DFT results

When PdPt7Bi2P2 [I4/mmm] is calculated with DFT-r2SCAN, the volume-normalized absorption cross section of a small nanosphere in water (400–700 nm) is 15 μm²/μm³ and the volume-normalized absorption cross section of a small nanosphere in water (700–1350 nm) is 3.5 μm²/μm³.
We ran DFT-r2SCAN on Sc2Cr2C3 [C2/m] and found that its volume-normalized absorption cross section of a small nanosphere in water (400–700 nm) is 16 μm²/μm³ and its volume-normalized absorption cross section of a small nanosphere in water (700–1350 nm) is 5.8 μm²/μm³.
When Y2CuAu3Ga4 [P-4m2] is calculated with DFT-r2SCAN, the volume-normalized absorption cross section of a small nanosphere in water (400–700 nm) is 21 μm²/μm³ and the volume-normalized absorption cross section of a small nanosphere in water (700–1350 nm) is 5.7 μm²/μm³.
When MgAu4Ga [Cmmm] is calculated with DFT-r2SCAN, the volume-normalized absorption cross section of a small nanosphere in water (400–700 nm) is 19 μm²/μm³ and the volume-normalized absorption cross section of a small nanosphere in water (700–1350 nm) is 2.8 μm²/μm³.